Lu2In (10-10) in P63/mmc was studied in DFT (r2SCAN), where its work function equals 3.6 eV.
Within r2SCAN+rVV10, Nb2Se2S (10-1) in P21/m is found to have a work function of 4.8 eV.
A sheet of WReO6 was studied in DFT-PBEsol (remark: doubtful), where its work function equals 6.9 eV.
Within DFT (r2SCAN), YZrAs (101) in I4/mmm (Y-terminated, with Zr beneath) is found to have a work function of 3.4 eV.
Within DFT (r2SCAN), NiPt3 (0001) in P63/mmc (NiPt3-terminated, with NiPt3 beneath) is found to have a work function of 5.4 eV.
The (110) surface of Sc2Ni2Sn in P4/mbm (ending in half a plane of Sc over 2 Sn) was studied in DFT (r2SCAN), where its work function equals 4.1 eV.
Mn4CuAl5 (110) in P4/mmm (d_slab = 5.8 Å) was studied in DFT-PBEsol, where its work function equals 4.7 eV.
Within DFT (LDA), VMo2B2 (101) in P4/mbm (d_slab = 6.9 Å) is found to have a work function of 4.4 eV.
Within DFT (r2SCAN), Hf3Ta2Ge3 (21-30) in P63/mcm is found to have a work function of 4.1 eV.
Within DFT (r2SCAN), Cu6Ge (11-23) in R-3m is found to have a work function of 4.7 eV.
TaRh2 (100) in Pnma (Rh-terminated, with Rh and Ta beneath) was studied in DFT (r2SCAN), where its work function equals 4.2 eV.
Within DFT (r2SCAN), TmNi4Cd (111) in F-43m (terminated by 3 Ni, with Tm beneath) is found to have a work function of 4.8 eV.